With r2SCAN, we obtain for MgMoN2 [#194] a volume of the conventional unit cell (8 atoms) of 77.04 Å³ and a volume per atom of 9.630 Å³. Calculations on LiZr63 [#229] with r2SCAN yield a volume of the conventional unit cell (128 atoms) of 2949 Å³ and a volume per atom of 23.04 Å³. With PBE, we obtain for Li [Im-3m] a volume of the conventional unit cell (2 atoms) of 40.50 Å³. With PBEsol, we obtain for MnFe2Pt2Ni5 [#123] a volume of the conventional unit cell of 118.6 Å³ and a number of formula units Z of 1.